Computed values

RbScHBP2O9 (P-1); DFT (r2SCAN) (remark: without LO-TO splitting); highest optical phonon frequency at Γ: 3709 1/cm
ordered Sn0.5Si0.5(11-22) surface (P6_3mc); DFT (r2SCAN) (remark: may be polar); specific surface energy: 1.05 J/m2
CoIrSi (Pnma); DFT (r2SCAN); mean atomic volume: 12.2 Å³/atom
C21H18O (P-1); r2SCAN+rVV10; convex hull distance ΔE_hull: 158 meV per atom; cohesive energy (E_coh): 5.22 eV/atom; calculated density: 1.31 g/cm^3